First-principles data

Calculations on holes in RhAsP (space group P21/c) with HSE06+SOC yield a highest power factor over relaxation time (300 K) of 13 ×10¹⁰ W/(m K² s), a highest power factor over relaxation time (600 K) of 41 ×10¹⁰ W/(m K² s) and a highest power factor over relaxation time (900 K) of 73 ×10¹⁰ W/(m K² s). With r2SCAN+SOC, we obtain for p-type carriers in AlB2GaO6 (space group No. 148) a highest power factor over relaxation time (300 K) of 24 ×10¹⁰ W/(m K² s), a highest power factor over relaxation time (600 K) of 51 ×10¹⁰ W/(m K² s) and a highest power factor over relaxation time (900 K) of 62 ×10¹⁰ W/(m K² s). With HSE06+SOC, we obtain for mobile electrons in orthorhombic BaO5Si2 a highest power factor over relaxation time (300 K) of 2.8 ×10¹⁰ W/(m K² s), a highest power factor over relaxation time (600 K) of 8.1 ×10¹⁰ W/(m K² s) and a highest power factor over relaxation time (900 K) of 14 ×10¹⁰ W/(m K² s). With r2SCAN+SOC, we obtain for electrons in AgIn3Se5 (space group P1) a highest power factor over relaxation time (300 K) of 1.3 ×10¹⁰ W/(m K² s), a highest power factor over relaxation time (600 K) of 3.6 ×10¹⁰ W/(m K² s) and a highest power factor over relaxation time (900 K) of 6.5 ×10¹⁰ W/(m K² s). Calculations on mobile electrons in InP3Si (space group No. 62) with HSE06+SOC yield a highest power factor over relaxation time (300 K) of 12 ×10¹⁰ W/(m K² s), a highest power factor over relaxation time (600 K) of 34 ×10¹⁰ W/(m K² s) and a highest power factor over relaxation time (900 K) of 55 ×10¹⁰ W/(m K² s). With HSE06+SOC, we obtain for p-type carriers in C12H12F4O8Zn (space group No. 2) (remark: The holes are so heavy that they may hop rather than move in bands, which the calculation assumes) a highest power factor over relaxation time (300 K) of 1.4 ×10¹⁰ W/(m K² s), a highest power factor over relaxation time (600 K) of 0.86 ×10¹⁰ W/(m K² s) and a highest power factor over relaxation time (900 K) of 0.82 ×10¹⁰ W/(m K² s). Calculations on holes in LaYZr2O7 (space group Imma) with r2SCAN+SOC yield a highest power factor over relaxation time (300 K) of 28 ×10¹⁰ W/(m K² s), a highest power factor over relaxation time (600 K) of 34 ×10¹⁰ W/(m K² s) and a highest power factor over relaxation time (900 K) of 32 ×10¹⁰ W/(m K² s). With HSE06+SOC, we obtain for p-type carriers in B20 GeRh a highest power factor over relaxation time (300 K) of 12 ×10¹⁰ W/(m K² s), a highest power factor over relaxation time (600 K) of 30 ×10¹⁰ W/(m K² s) and a highest power factor over relaxation time (900 K) of 35 ×10¹⁰ W/(m K² s). Calculations on mobile electrons in AgAuO4Sr2 (space group No. 12) with HSE06+SOC yield a highest power factor over relaxation time (300 K) of 14 ×10¹⁰ W/(m K² s), a highest power factor over relaxation time (600 K) of 36 ×10¹⁰ W/(m K² s) and a highest power factor over relaxation time (900 K) of 59 ×10¹⁰ W/(m K² s). With HSE06+SOC, we obtain for p-type carriers in P2SnZn (space group No. 115) a highest power factor over relaxation time (300 K) of 13 ×10¹⁰ W/(m K² s), a highest power factor over relaxation time (600 K) of 41 ×10¹⁰ W/(m K² s) and a highest power factor over relaxation time (900 K) of 76 ×10¹⁰ W/(m K² s). Calculations on holes in Ba2AuSb (space group Fm-3m) with HSE06+SOC yield a highest power factor over relaxation time (300 K) of 27 ×10¹⁰ W/(m K² s), a highest power factor over relaxation time (600 K) of 78 ×10¹⁰ W/(m K² s) and a highest power factor over relaxation time (900 K) of 120 ×10¹⁰ W/(m K² s). Calculations on electrons in Ba2SrAl2As4 (space group C2/m) with r2SCAN+SOC (remark: The undoped crystal's own electrons and holes change the coefficient by 10 μV/K or more up to 10¹⁸ per cm³ at 600 K and up to 10¹⁹ at 900 K, and the second set's often at heavier doping and lower temperature too. Those values hang on the gap, and on giving electrons and holes the same relaxation time. r2SCAN usually makes a gap too narrow. HSE06 gives these bands a gap of 0.76 eV) yield a highest power factor over relaxation time (with a coefficient of at least 100 microvolt per K, 300 K) of 4.4 ×10¹⁰ W/(m K² s) and a highest power factor over relaxation time (with a coefficient of at least 100 microvolt per K, 600 K) of 15 ×10¹⁰ W/(m K² s). Calculations on p-type carriers in chalcopyrite As2CdSi with HSE06+SOC yield a highest power factor over relaxation time (with a coefficient of at least 100 microvolt per K, 300 K) of 6.3 ×10¹⁰ W/(m K² s). With r2SCAN+SOC, we obtain for p-type carriers in half-Heusler BiPdSc (remark: The undoped crystal's own electrons and holes change the coefficient by 10 μV/K or more up to 10¹⁹ per cm³ at 300 K, up to 10²⁰ at 600 K and up to 10²⁰ at 900 K, and the second set's often at heavier doping and lower temperature too. Those values hang on the gap, and on giving electrons and holes the same relaxation time. HSE06 gives these bands a gap of 0.24 eV) a highest power factor over relaxation time (300 K) of 6.2 ×10¹⁰ W/(m K² s), a highest power factor over relaxation time (600 K) of 16 ×10¹⁰ W/(m K² s) and a highest power factor over relaxation time (900 K) of 29 ×10¹⁰ W/(m K² s). Calculations on mobile electrons in F3In2 (space group No. 12) with HSE06+SOC yield a highest power factor over relaxation time (300 K) of 3.4 ×10¹⁰ W/(m K² s), a highest power factor over relaxation time (600 K) of 9.9 ×10¹⁰ W/(m K² s) and a highest power factor over relaxation time (900 K) of 19 ×10¹⁰ W/(m K² s). Calculations on mobile electrons in As2F12Pd (space group No. 2) with HSE06+SOC (remark: The electrons are so heavy that they may hop rather than move in bands, which the calculation assumes) yield a highest power factor over relaxation time (300 K) of 12 ×10¹⁰ W/(m K² s), a highest power factor over relaxation time (600 K) of 15 ×10¹⁰ W/(m K² s) and a highest power factor over relaxation time (900 K) of 15 ×10¹⁰ W/(m K² s). Calculations on mobile electrons in BiSbTe3 (space group No. 11) with HSE06+SOC yield a highest power factor over relaxation time (300 K) of 7.9 ×10¹⁰ W/(m K² s), a highest power factor over relaxation time (600 K) of 16 ×10¹⁰ W/(m K² s) and a highest power factor over relaxation time (900 K) of 20 ×10¹⁰ W/(m K² s). Calculations on mobile electrons in MgO3Sn (space group No. 140) with r2SCAN+SOC yield a highest power factor over relaxation time (300 K) of 2.1 ×10¹⁰ W/(m K² s), a highest power factor over relaxation time (600 K) of 5.8 ×10¹⁰ W/(m K² s) and a highest power factor over relaxation time (900 K) of 11 ×10¹⁰ W/(m K² s). Calculations on mobile electrons in Ba2Cu2HfS5 (space group No. 12) with r2SCAN+SOC (remark: The undoped crystal's own electrons and holes change the coefficient by 10 μV/K or more up to 10¹⁹ per cm³ at 600 K and up to 10¹⁹ at 900 K, and the second set's often at heavier doping and lower temperature too. Those values hang on the gap, and on giving electrons and holes the same relaxation time. r2SCAN usually makes a gap too narrow. HSE06 gives these bands a gap of 1.07 eV) yield a highest power factor over relaxation time (300 K) of 5.1 ×10¹⁰ W/(m K² s), a highest power factor over relaxation time (600 K) of 15 ×10¹⁰ W/(m K² s) and a highest power factor over relaxation time (900 K) of 24 ×10¹⁰ W/(m K² s). With r2SCAN+SOC, we obtain for mobile electrons in Ag2Ga2S3Te (space group No. 5) a highest power factor over relaxation time (300 K) of 1.6 ×10¹⁰ W/(m K² s), a highest power factor over relaxation time (600 K) of 4.2 ×10¹⁰ W/(m K² s) and a highest power factor over relaxation time (900 K) of 7.6 ×10¹⁰ W/(m K² s). With HSE06+SOC, we obtain for holes in Ba2CuO2F (space group R-3m) (remark: The holes are so heavy that they may hop rather than move in bands, which the calculation assumes) a highest power factor over relaxation time (300 K) of 18 ×10¹⁰ W/(m K² s), a highest power factor over relaxation time (600 K) of 22 ×10¹⁰ W/(m K² s) and a highest power factor over relaxation time (900 K) of 22 ×10¹⁰ W/(m K² s). Calculations on p-type carriers in BaGeSr (space group No. 62) with HSE06+SOC yield a highest power factor over relaxation time (300 K) of 4.2 ×10¹⁰ W/(m K² s). With r2SCAN+SOC, we obtain for electrons in BiN2F3 (space group P21/m) a highest power factor over relaxation time (300 K) of 21 ×10¹⁰ W/(m K² s), a highest power factor over relaxation time (600 K) of 33 ×10¹⁰ W/(m K² s) and a highest power factor over relaxation time (900 K) of 39 ×10¹⁰ W/(m K² s). Calculations on p-type carriers in Ag2Ba2PSb (space group No. 187) with HSE06+SOC yield a highest power factor over relaxation time (with a coefficient of at least 100 microvolt per K, 300 K) of 2.2 ×10¹⁰ W/(m K² s), a highest power factor over relaxation time (with a coefficient of at least 100 microvolt per K, 600 K) of 8.1 ×10¹⁰ W/(m K² s) and a highest power factor over relaxation time (with a coefficient of at least 100 microvolt per K, 900 K) of 18 ×10¹⁰ W/(m K² s).